Computed values

Formula; Space group; System; Method; Remark; Result
1T-PtS2; -; holes; r2SCAN + spin-orbit coupling; The undoped crystal's own electrons and holes change the coefficient by 10 μV/K or more up to 10¹⁸ per cm³ at 600 K and up to 10¹⁹ at 900 K, and the second set's often at heavier doping and lower temperature too. Those values, of which some even have their sign reversed, hang on the gap, and on giving electrons and holes the same relaxation time. r2SCAN usually makes a gap too narrow. HSE06 gives these bands a gap of 1.29 eV; "Seebeck coefficient at 600 K and a carrier concentration of 1e+18 cm⁻³ 697 μV/K; Seebeck coefficient at 600 K and a carrier concentration of 1e+19 cm⁻³ 517 μV/K; Seebeck coefficient at 600 K and a carrier concentration of 1e+20 cm⁻³ 320 μV/K; Seebeck coefficient at 600 K and a carrier concentration of 1e+21 cm⁻³ 137 μV/K"
hexagonal barium gallium oxide (BaGa2O4); P6_322; electrons; r2SCAN + spin-orbit coupling; -; "Seebeck coefficient at 600 K and a carrier concentration of 1e+18 cm⁻³ -462 μV/K; Seebeck coefficient at 600 K and a carrier concentration of 1e+19 cm⁻³ -267 μV/K; Seebeck coefficient at 600 K and a carrier concentration of 1e+20 cm⁻³ -102 μV/K"
orthorhombic CaCl2; Pnnm; holes; HSE06 + spin-orbit coupling; -; "Seebeck coefficient at 600 K and a carrier concentration of 1e+18 cm⁻³ 822 μV/K; Seebeck coefficient at 600 K and a carrier concentration of 1e+19 cm⁻³ 624 μV/K; Seebeck coefficient at 600 K and a carrier concentration of 1e+20 cm⁻³ 427 μV/K; Seebeck coefficient at 600 K and a carrier concentration of 1e+21 cm⁻³ 240 μV/K"
trigonal silver scandium zirconium sulfide (Ag2Sc2ZrS6); P-31m; electrons; HSE06 + spin-orbit coupling; -; "Seebeck coefficient at 600 K and a carrier concentration of 1e+18 cm⁻³ -655 μV/K; Seebeck coefficient at 600 K and a carrier concentration of 1e+19 cm⁻³ -457 μV/K; Seebeck coefficient at 600 K and a carrier concentration of 1e+20 cm⁻³ -264 μV/K; Seebeck coefficient at 600 K and a carrier concentration of 1e+21 cm⁻³ -100 μV/K"
monoclinic lead selenide (PbSe3); P2_1/m; electrons; r2SCAN + spin-orbit coupling; The undoped crystal's own electrons and holes change the coefficient by 10 μV/K or more up to 10¹⁸ per cm³ at 300 K, up to 10¹⁹ at 600 K and up to 10²⁰ at 900 K, and the second set's often at heavier doping and lower temperature too. Those values, of which some even have their sign reversed, hang on the gap, and on giving electrons and holes the same relaxation time. r2SCAN usually makes a gap too narrow. HSE06 gives these bands a gap of 0.39 eV; "Seebeck coefficient at 600 K and a carrier concentration of 1e+18 cm⁻³ 64 μV/K; Seebeck coefficient at 600 K and a carrier concentration of 1e+19 cm⁻³ -139 μV/K; Seebeck coefficient at 600 K and a carrier concentration of 1e+20 cm⁻³ -161 μV/K; Seebeck coefficient at 600 K and a carrier concentration of 1e+21 cm⁻³ -83 μV/K"
hexagonal lithium arsenide (Li3As); P6_3/mmc; electrons; HSE06 + spin-orbit coupling; -; "Seebeck coefficient at 600 K and a carrier concentration of 1e+18 cm⁻³ -485 μV/K; Seebeck coefficient at 600 K and a carrier concentration of 1e+19 cm⁻³ -290 μV/K; Seebeck coefficient at 600 K and a carrier concentration of 1e+20 cm⁻³ -118 μV/K"
trigonal GaSiTe3; P-31m; holes; r2SCAN + spin-orbit coupling; The undoped crystal's own electrons and holes change the coefficient by 10 μV/K or more up to 10¹⁸ per cm³ at 300 K, up to 10¹⁹ at 600 K and up to 10²⁰ at 900 K, and the second set's often at heavier doping and lower temperature too. Those values, of which some even have their sign reversed, hang on the gap, and on giving electrons and holes the same relaxation time. r2SCAN usually makes a gap too narrow. HSE06 gives these bands a gap of 0.42 eV; "Seebeck coefficient at 600 K and a carrier concentration of 1e+18 cm⁻³ -37 μV/K; Seebeck coefficient at 600 K and a carrier concentration of 1e+19 cm⁻³ 91 μV/K; Seebeck coefficient at 600 K and a carrier concentration of 1e+20 cm⁻³ 195 μV/K; Seebeck coefficient at 600 K and a carrier concentration of 1e+21 cm⁻³ 112 μV/K"
triclinic AuPS4; P-1; holes; HSE06 + spin-orbit coupling; -; "Seebeck coefficient at 600 K and a carrier concentration of 1e+18 cm⁻³ 621 μV/K; Seebeck coefficient at 600 K and a carrier concentration of 1e+19 cm⁻³ 423 μV/K; Seebeck coefficient at 600 K and a carrier concentration of 1e+20 cm⁻³ 232 μV/K; Seebeck coefficient at 600 K and a carrier concentration of 1e+21 cm⁻³ 80 μV/K"
monoclinic barium gallium antimonide (Ba3Ga2Sb4); C2/m; holes; r2SCAN + spin-orbit coupling; The undoped crystal's own electrons and holes change the coefficient by 10 μV/K or more up to 10²⁰ per cm³ at 300 K, up to 10²¹ at 600 K and up to 10²¹ at 900 K, and the second set's often at heavier doping and lower temperature too. Those values, of which some even have their sign reversed, hang on the overlap, and on giving electrons and holes the same relaxation time. r2SCAN can close a real gap. HSE06 gives these bands no gap; "Seebeck coefficient at 600 K and a carrier concentration of 1e+18 cm⁻³ 0 μV/K; Seebeck coefficient at 600 K and a carrier concentration of 1e+19 cm⁻³ 1 μV/K; Seebeck coefficient at 600 K and a carrier concentration of 1e+21 cm⁻³ 48 μV/K"
tetragonal barium scandium fluoride (Ba3Sc2F12); P4/mbm; electrons; HSE06 + spin-orbit coupling; The electrons are so heavy that they may hop rather than move in bands, which the calculation assumes; "Seebeck coefficient at 600 K and a carrier concentration of 1e+18 cm⁻³ -779 μV/K; Seebeck coefficient at 600 K and a carrier concentration of 1e+19 cm⁻³ -580 μV/K; Seebeck coefficient at 600 K and a carrier concentration of 1e+20 cm⁻³ -383 μV/K; Seebeck coefficient at 600 K and a carrier concentration of 1e+21 cm⁻³ -190 μV/K"
orthorhombic-II HfO2; -; holes; r2SCAN + spin-orbit coupling; -; "Seebeck coefficient at 600 K and a carrier concentration of 1e+18 cm⁻³ 772 μV/K; Seebeck coefficient at 600 K and a carrier concentration of 1e+19 cm⁻³ 575 μV/K; Seebeck coefficient at 600 K and a carrier concentration of 1e+20 cm⁻³ 380 μV/K; Seebeck coefficient at 600 K and a carrier concentration of 1e+21 cm⁻³ 203 μV/K"
tetragonal ZnBeGe2N4; I-4; holes; r2SCAN + spin-orbit coupling; -; "Seebeck coefficient at 600 K and a carrier concentration of 1e+18 cm⁻³ 720 μV/K; Seebeck coefficient at 600 K and a carrier concentration of 1e+19 cm⁻³ 522 μV/K; Seebeck coefficient at 600 K and a carrier concentration of 1e+20 cm⁻³ 328 μV/K; Seebeck coefficient at 600 K and a carrier concentration of 1e+21 cm⁻³ 163 μV/K"
triclinic gold scandium oxide (Au3ScO6); P-1; electrons; HSE06 + spin-orbit coupling; -; "Seebeck coefficient at 600 K and a carrier concentration of 1e+18 cm⁻³ -769 μV/K; Seebeck coefficient at 600 K and a carrier concentration of 1e+19 cm⁻³ -571 μV/K; Seebeck coefficient at 600 K and a carrier concentration of 1e+20 cm⁻³ -373 μV/K; Seebeck coefficient at 600 K and a carrier concentration of 1e+21 cm⁻³ -177 μV/K"
K2SnO2; P212121; holes; r2SCAN + spin-orbit coupling; -; "Seebeck coefficient at 600 K and a carrier concentration of 1e+18 cm⁻³ 676 μV/K; Seebeck coefficient at 600 K and a carrier concentration of 1e+19 cm⁻³ 478 μV/K; Seebeck coefficient at 600 K and a carrier concentration of 1e+20 cm⁻³ 284 μV/K; Seebeck coefficient at 600 K and a carrier concentration of 1e+21 cm⁻³ 110 μV/K"
Mg3Sn(CO3)4; R32; holes; HSE06 + spin-orbit coupling; The holes are so heavy that they may hop rather than move in bands, which the calculation assumes; "Seebeck coefficient at 600 K and a carrier concentration of 1e+18 cm⁻³ 798 μV/K; Seebeck coefficient at 600 K and a carrier concentration of 1e+19 cm⁻³ 599 μV/K; Seebeck coefficient at 600 K and a carrier concentration of 1e+20 cm⁻³ 401 μV/K; Seebeck coefficient at 600 K and a carrier concentration of 1e+21 cm⁻³ 200 μV/K"
Cu2ZnSnSe2S2; Fmm2; electrons; r2SCAN + spin-orbit coupling; The undoped crystal's own electrons and holes change the coefficient by 10 μV/K or more up to 10¹⁹ per cm³ at 600 K and up to 10¹⁹ at 900 K, and the second set's often at heavier doping and lower temperature too. Those values hang on the gap, and on giving electrons and holes the same relaxation time. r2SCAN usually makes a gap too narrow. HSE06 gives these bands a gap of 0.82 eV; "Seebeck coefficient at 600 K and a carrier concentration of 1e+18 cm⁻³ -109 μV/K; Seebeck coefficient at 600 K and a carrier concentration of 1e+19 cm⁻³ -139 μV/K; Seebeck coefficient at 600 K and a carrier concentration of 1e+20 cm⁻³ -109 μV/K"